Computed values

Sc$_{6}$SeS$_{4}$ (C2/m); r2SCAN; maximum phonon frequency ω$_{max}$ at the Gamma point (no NAC): 353 1/cm
Ge(TeO$_{3}$)$_{2}$ (P2$_{1}$/c); r2SCAN; maximum phonon frequency ω$_{max}$ at the Gamma point (no NAC): 798 1/cm; fraction of the full-spectrum IR intensity in the strongest line between 770 and 1250 cm⁻¹: 1 %; maximum IR mode intensity (770–1250 cm⁻¹): 56 km/mol per formula unit; total IR intensity per unit volume between 770 and 1250 cm⁻¹: 0.418 km/mol per Å³; frequency of the strongest IR mode between 770 and 1250 cm⁻¹: 781 1/cm
SrGeN (P4/nmm); r2SCAN+rVV10; maximum phonon frequency ω$_{max}$ at the Gamma point (no NAC): 740 1/cm